First-principles data

Au3Ge2Sb2 (space group P-1, no. 2) was studied in r2SCAN meta-GGA, where its total DOS at the Fermi energy calculated with SOC equals 0.39 per eV per atom.
Au2Ag3Ca (space group C2/m, no. 12) was studied in r2SCAN meta-GGA, where its total DOS at the Fermi energy calculated with SOC equals 0.28 per eV per atom.
Within r2SCAN meta-GGA, Bi3AgZr5 (space group P6_3/mcm, no. 193) is found to have a total DOS at the Fermi energy calculated with SOC of 0.47 per eV per atom.
Ga2Cu3Pt4 (space group C2/m, no. 12) was studied in r2SCAN meta-GGA, where its total DOS at the Fermi energy calculated with SOC equals 0.26 per eV per atom.